Simulation summary

AgTeS2Br in P21/m
functional: HSE06 hybrid DFT
calculated smallest direct gap: 0.26 eV
calculated Eg (with SOC): 0.13 eV
calculated SOC-corrected minimum direct gap: 0.26 eV

monoclinic Br3 Sr1 Tl1 in P21/m
functional: HSE06 hybrid DFT
calculated smallest direct gap: 4.54 eV
calculated Eg (with SOC): 4.21 eV
calculated SOC-corrected minimum direct gap: 4.33 eV

cubic perovskite RbCoF3
functional: r²SCANh
calculated smallest direct gap: 3.85 eV

Ta3N5 in Cmcm, on the r2SCAN structure
functional: PBE0
calculated smallest direct gap: 3.16 eV

cubic Br3 Cl1 Rb4 in Pm-3m
functional: HSE06 hybrid DFT
calculated smallest direct gap: 5.67 eV
calculated Eg (with SOC): 5.51 eV
calculated SOC-corrected minimum direct gap: 5.51 eV

orthorhombic Ac1 O3 V1 in Imma
functional: HSE06 hybrid DFT
calculated smallest direct gap: 2.70 eV
calculated Eg (with SOC): 2.65 eV

orthorhombic K2 Pd1 Se1 Te1 in Imm2
functional: HSE06 hybrid DFT
calculated smallest direct gap: 2.12 eV
calculated Eg (with SOC): 1.12 eV
calculated SOC-corrected minimum direct gap: 2.02 eV

TlSrCrCl6 in P-31c
functional: HSE06 hybrid DFT
calculated smallest direct gap: 3.09 eV
calculated Eg (with SOC): 3.06 eV

monoclinic Ba2 In1 O11 V3 in P21/c
functional: HSE06 hybrid DFT
calculated smallest direct gap: 4.64 eV
calculated Eg (with SOC): 4.64 eV

LiCrGeS3 in P21/m
functional: HSE06 hybrid DFT
calculated smallest direct gap: 1.79 eV

monoclinic Fe1 O8 S2 in C2/m
functional: HSE06 hybrid DFT
calculated smallest direct gap: 1.71 eV

monoclinic Ba4 O10 U3 in C2
functional: r²SCAN+U
calculated smallest direct gap: 1.08 eV
calculated Eg (with SOC): 0.82 eV

CoSc2IO8 in Cmmm
functional: HSE06 hybrid DFT
calculated smallest direct gap: 3.26 eV
calculated Eg (with SOC): 3.23 eV

CoMnGaO4 in P4122
functional: HSE06 hybrid DFT
calculated smallest direct gap: 3.37 eV

trigonal K1 O8 Rb3 Ru2 in P-3m1
functional: HSE06 hybrid DFT
calculated smallest direct gap: 2.68 eV

monoclinic La2 O9 Si1 Ti2 in C2/m
functional: GW (G₀W₀@r²SCAN)
calculated smallest direct gap: 4.77 eV
quasiparticle weight at the valence band maximum: 0.75
quasiparticle weight at the conduction band minimum: 0.75
calculated Eg (with SOC): 4.77 eV
calculated SOC-corrected minimum direct gap: 4.77 eV